## Y₃Ga₃Si₂ (space group Cmcm)
r2SCAN results
absorption of a small sphere in water (400 to 700 nm): 14 μm²/μm³
absorption of a small sphere in water (700 to 1350 nm): 5.7 μm²/μm³

## HfNiP (space group Pnma)
r2SCAN results
absorption of a small sphere in water (400 to 700 nm): 13 μm²/μm³
absorption of a small sphere in water (700 to 1350 nm): 5.1 μm²/μm³

## YSc₂GeC (space group P4/mmm)
r2SCAN results
absorption of a small sphere in water (400 to 700 nm): 12 μm²/μm³
absorption of a small sphere in water (700 to 1350 nm): 4.8 μm²/μm³

## CsPdHg₃ (space group Pm-3m)
r2SCAN results
absorption of a small sphere in water (400 to 700 nm): 43 μm²/μm³
absorption of a small sphere in water (700 to 1350 nm): 15 μm²/μm³